Compound, Symmetry, Method, Result
Sc2ZrZn3, P-3m1, r2SCAN meta-GGA, unit cell volume (Z = 1) 110.6 Å³
orthorhombic B1 Pd4 Sr1, Pnma, r2SCAN meta-GGA, unit cell volume (Z = 4) 400.8 Å³
monoclinic C1 K1 P1, Cc, MACE-MPA-0 (machine-learned potential), volume of the conventional unit cell 358.9 Å³; number of atoms in the cell 12
orthorhombic Co2 In1 Y1, Pmma, r2SCAN meta-GGA, volume of the unit cell (Z = 2) 145.3 Å³; volume per atom 18.16 Å³
hexagonal As1 Ir1 Ti1, P-62m, MS-PBEl, unit cell volume 136.3 Å³; number of formula units Z 3
orthorhombic S1 Sc1 Se2, Cmcm, vdW-DF3-opt2, unit-cell volume 319.2 Å³; number of atoms in the cell 16
monoclinic Br2 Cl3 In1 K4, C2/m, r2SCAN meta-GGA, cell volume (20 atoms) 666.6 Å³
tetragonal Co1 Cu1 La2 N1, P4/mmm, r2SCAN meta-GGA, volume of the conventional unit cell (5 atoms) 98.90 Å³
Er2NpO6, P42/mnm, r²SCAN+U, volume of the conventional unit cell (18 atoms) 256.7 Å³
Ni6Se5F, Cmm2, r²SCAN+rVV10, unit cell volume (Z = 2) 413.8 Å³
monoclinic N2 O19 Sc4 Si6 Zr2, C2/m, r2SCAN meta-GGA, unit cell volume (Z = 2) 774.2 Å³
monoclinic Ag2 S1 Se1 Sn1 Te1, Cc, HISS, unit cell volume 679.9 Å³; number of formula units Z 4